InLaO3 (No. 185) / r2SCAN shifted to the HSE06 gap / ordinary index no at 589 nm (E ⊥ c) 2.04 / RI at 589 nm (along c) 2.02
zinc-blende BeTe / HSE06+D3 / heat of formation -0.45 eV per atom
CuHf2Sb3 (No. 115) / r²SCAN / Hf 5d partial density of states at the Fermi level per eV per Hf atom 0.84 / Cu 3d partial density of states at the Fermi level per eV per Cu atom 0.13 / Sb 5s partial density of states at the Fermi level per eV per Sb atom 0.009 / Sb 5p partial density of states at the Fermi level per eV per Sb atom 0.24
Pt4Ni3Mo (No. 139) / r²SCAN / absolute value of the spin moment μS at the Pt site (SOC included) 0.13 μB
V2CeSrO8 (No. 14) / r2SCAN+U / modulus of rigidity 37 GPa / elastic modulus 98 GPa
Sr2Cu3O5 (Cmmm) / r2SCAN+U / density 5.61 g/cm3 / ΔE vs. competing phases 10 meV/atom
P6_3/mmc MnBi(10-10)/P2_1/c As2Se3(010) interface / r2SCAN+rVV10 (remark: this method failed a lab check: work of separation) / separation work 0.85 J/m^2
PmLaO2Cl2 (No. 99) / r²SCAN / ab-plane hole mass 1.8 m_0 / effective hole mass along the crystallographic c axis 4.1 m_0
ZnZrMg2 (No. 51) / r²SCAN / Zr 4d partial density of states at the Fermi level per eV per Zr atom 0.93 / Zn 3d partial density of states at the Fermi level per eV per Zn atom 0.012
MnAg2SbSe4 (No. 31) / r2SCAN+rVV10 / average Bader charge of Ag 0.33 e / average Bader charge of Mn 1.10 e / average Bader charge of Sb 1.04 e / average Bader charge of Se -0.70 e
MgSrGe (No. 62) / r2SCANh / volume 25.7 Å3/atom
Co3NP (No. 63) / BLYP / electronic density of states near the Fermi level (within about 0.2 eV) 0.310 states/eV per atom
Fe6HfGe4Si2 (No. 191) / r²SCAN / logarithmic volume derivative of the magnetic moment 0.92 / hydrostatic bulk modulus 152 GPa
(10-13)-oriented InPt2La surface (No. 194), LaPt2-terminated, with In beneath / r²SCAN / vacuum work function 3.38 eV
Hg2In2Cl3 (P-1) / r2SCAN+rVV10 / NN In–Cl separation 2.71 angstrom / Hg–Hg nearest-neighbor distance 2.81 angstrom
InZn2Y2 (No. 127) / PET-OMAD-S (machine-learned potential) / volume 21.9 Å3/atom
Sb4Se3S3 (Pmc21) / r2SCAN+rVV10 and r2SCAN / Frohlich constant for electrons 1.20 / polaronic binding energy of a conduction electron 25 meV / mean polar LO phonon energy 21 meV
RuFe2V (No. 216) / r²SCAN / logarithmic volume derivative of the magnetic moment 1.53 / hydrostatic bulk modulus 196 GPa
La12YAl3 (P4/mmm) / r²SCAN / La 5d partial density of states at the Fermi level per eV per La atom 1.15 / La 4f partial density of states at the Fermi level per eV per La atom 0.12 / Y 4d partial density of states at the Fermi level per eV per Y atom 1.16 / Al 3p partial density of states at the Fermi level per eV per Al atom 0.61
AlCuPd2 (No. 69) / r²SCAN / a-axis length 5.696 angstrom / b 5.702 angstrom / c-axis lattice parameter 6.685 angstrom / density 9.279 g/cm3 / mean nearest-neighbour (NN) spacing 2.618 angstrom / average bond length from Cu to its 12 closest atoms 2.695 angstrom
TeCl4 (C2/c) / PBE0 (remark: it relaxed far from the starting structure) / theoretical Eg (direct) 4.90 eV
BiAgCa2S4 (No. 42), vacant Bi site, in the growth that favours it most / r2SCAN with HSE06 band edges / energy of defect formation with the Fermi level at the gap centre 0.12 eV
Pu3CdTl4O12 (No. 229) / r²SCAN / effective density of states for holes at T = 300 K 4e+19 cm^-3 / E(VB) − E(VB−1) in the spin channel of the valence-band maximum 0.21 eV / energy offset to the valence-band maximum of the other spin channel 0.73 eV
Ga4AgPd3La2 (No. 115) / r²SCAN / maximum ρλ over the transport axes 26.4 ×10⁻¹⁶ Ω m²
CoAl2S4 (Fd-3m) / r²SCAN / K/μ 1.91 / longitudinal wave velocity 7.00 km/s / S-wave velocity VS 3.89 km/s / Debye sound velocity vD 4.33 km/s / Debye temperature 495 K / κph,min 1.2 W/(m·K)
ScPd4Cu (Cmmm) / r²SCAN / real part ε1 of the complex permittivity for 633 nm light 2.8 / imaginary part of the dielectric function at 633 nm 23
Mg(VO)2(PO4)2·4H2O (I4/m) / r2SCAN+U / effective density of states for holes at T = 300 K 2.2e+20 cm^-3 / E(VB) − E(VB−1) in the spin channel of the valence-band maximum 0.05 eV / energy offset to the valence-band maximum of the other spin channel 1.17 eV
CrLaO3 (No. 74) / HSE / theoretical bandgap energy 4.28 eV; vs experiment: CrLaO3 (Pnma): band gap = 3.21 eV (powder)
Pt5Mn3 (No. 65) / r²SCAN / N(EF) including spin-orbit coupling 0.44 per eV per atom / spin-orbit-corrected cohesive energy E_coh 5.05 eV per atom
BeZn2MgO4 (No. 121) / r²SCAN / √⟨u_c²⟩ of Mg at 298 K 0.082 angstrom / Mg RMS displacement ⊥ c at 298 K 0.075 angstrom / √⟨u_c²⟩ of Zn at 298 K 0.078 angstrom / Zn RMS displacement ⊥ c at 298 K 0.078 angstrom / √⟨u_c²⟩ of Be at 298 K 0.079 angstrom / Be RMS displacement ⊥ c at 298 K 0.076 angstrom
Al3FeSi2 (No. 60) / r²SCAN / unscreened plasma frequency 2.7 eV / Fermi velocity vF (rms) 0.37 ×10⁶ m/s / logarithmic moment ωln of the Eliashberg function 26 meV / Allen–Dynes root-mean-square phonon frequency ω2 30 meV / λ⟨ω²⟩ 470 meV² / phonon energy at which the cumulative electron-phonon coupling λ(ω) reaches half its total 26 meV
AuMoN (P-31m) / r²SCAN / density 13.15 g/cm3 / ΔE vs. competing phases 33 meV/atom / energy of cohesion 4.94 eV per atom / N(EF) 0.28 per eV per atom